{"compound": "monoclinic LaNaK₂Br₆", "space_group": "P2₁/c", "method": "r2SCAN+rVV10", "avg. Bader charge (K) [e]": 0.86, "avg. Bader charge (Na) [e]": 0.88, "avg. Bader charge (La) [e]": 2.01, "avg. Bader charge (Br) [e]": -0.77}
{"compound": "rhombohedral Pu₃PN₃", "space_group": "R3̄", "method": "r2SCAN", "avg. Bader charge (Pu) [e]": 1.92, "avg. Bader charge (P) [e]": -1.35, "avg. Bader charge (N) [e]": -1.47}